Computed values

Compound & Symmetry & Functional & Remark & Result \\
\hline
orthorhombic Zn$_{4}$La & Cmcm & GGA-PBE & - & unit cell volume (20 atoms) 397.2 Å³ \\
cubic IrZrLiSi & F-43m & LDA & - & unit cell volume 229.2 Å³; number of formula units Z 4 \\
LiCuMnS2 & Fdd2 & r²SCAN & - & unit cell volume (40 atoms) 707.2 Å³ \\
tetragonal AlCs$_{2}$Cl$_{5}$ & I4mm & r²SCAN+D4 & - & unit cell volume (Z = 2) 539.4 Å³ \\
hexagonal BiNiCa & P6$_{3}$/mmc & r²SCAN+rVV10 & - & unit cell volume 142.0 Å³; number of atoms in the cell 6 \\
monoclinic Pb$_{4}$GeSn$_{3}$ & Cm & LDA & - & unit-cell volume 537.0 Å³; number of formula units Z 2; volume per atom 33.56 Å³ \\
WO2F2 & Cmcm & r²SCAN+rVV10 & - & conventional cell volume (20 atoms) 248.8 Å³; volume per atom 12.44 Å³ \\
Li2SbNbO6 & Amm2 & GGA-PBEsol & - & volume of the unit cell 284.3 Å³; number of formula units Z 2 \\
hexagonal ZrMgSe$_{2}$ & P6$_{3}$/mmc & r²SCAN & - & conventional cell volume (Z = 2) 162.1 Å³ \\
triclinic YPbCl$_{5}$ & P-1 & r²SCAN+rVV10 & - & unit cell volume 350.8 Å³; number of formula units Z 2; volume per atom 25.06 Å³ \\
monoclinic ZrCu & Cm & GGA-PBE & - & cell volume V 281.9 Å³; number of atoms in the cell 16 \\
trigonal La$_{2}$Cs$_{2}$TeSe$_{3}$ & P3m1 & r²SCAN & - & conventional cell volume 304.8 Å³; number of atoms in the cell 8 \\
hexagonal BiAuSr & P6$_{3}$mc & r²SCAN+rVV10 & - & unit cell volume (Z = 2) 174.8 Å³ \\
orthorhombic Zr$_{2}$HfN$_{4}$ & Cmcm & r²SCAN & - & unit cell volume 340.2 Å³; number of formula units Z 4 \\
rhombohedral GaBi$_{2}$ScO$_{6}$ & R3 & SevenNet-l3i5 (machine-learned potential) & - & volume of the conventional unit cell (hexagonal axes, Z = 3) 395.6 Å³ \\
rhombohedral LiNaSb$_{2}$F$_{12}$ & R-3m & RPBE & - & unit-cell volume (hexagonal axes) 898.9 Å³; number of formula units Z 3 \\
tetragonal Ag$_{3}$AuNi$_{2}$ & P4/mmm & HSE & doubtful & unit cell volume 96.14 Å³; number of atoms in the cell 6 \\
Ti2BiSb & P21 & HSE & - & cell volume V (8 atoms) 161.5 Å³ \\
AsS2 & C2 & r²SCAN+D3(BJ)-ATM & - & cell volume (24 atoms) 571.0 Å³; volume per atom 23.79 Å³ \\
monoclinic Sn$_{2}$Cu$_{2}$As$_{3}$Sb & C2 & BEEF-vdW & - & unit cell volume 427.6 Å³; number of atoms in the cell 16 \\
MoB2 & P63/mmc & r²SCAN & - & unit cell volume (6 atoms) 57.26 Å³ \\
PtMgIn & F-43m & GGA-PBEsol & - & volume of the unit cell (Z = 4) 249.8 Å³ \\
NbF5 & C2/m & LDA & - & cell volume 613.4 Å³; number of atoms in the cell 48 \\
trigonal Ga$_{3}$In$_{3}$Y$_{2}$N$_{8}$ & P3m1 & PET-OMat-S (machine-learned potential) & - & cell volume V 240.6 Å³; number of atoms in the cell 16 \\
orthorhombic BiBa$_{3}$As$_{4}$ & Immm & SevenNet-l3i5 (machine-learned potential) & - & cell volume V 546.5 Å³; number of formula units Z 2; volume per atom 34.15 Å³ \\
tetragonal InIr$_{2}$Ti & P4/mmm & LDA & - & volume of the conventional unit cell (Z = 1) 61.19 Å³ \\
orthorhombic MnB & Cmcm & LDA & - & unit-cell volume (Z = 4) 62.78 Å³ \\
hexagonal Al$_{6}$Be$_{3}$Ni$_{2}$Sr & P6/mmm & GGA-PBE & - & unit cell volume 185.4 Å³; number of formula units Z 1 \\
hexagonal Be$_{3}$ThLa$_{2}$Si$_{3}$ & P6$_{3}$/mcm & r²SCAN+rVV10 & - & cell volume V (Z = 2) 357.7 Å³ \\
SbB3N4 & Imm2 & GFN1-xTB (tight binding) & - & unit-cell volume (Z = 2) 214.3 Å³ \\
tetragonal PdCo$_{2}$Mn & P4mm & AM05 & - & unit cell volume (4 atoms) 48.84 Å³ \\
cubic PtRhV$_{6}$ & Pm-3 & r²SCAN & - & unit cell volume 108.2 Å³; number of atoms in the cell 8 \\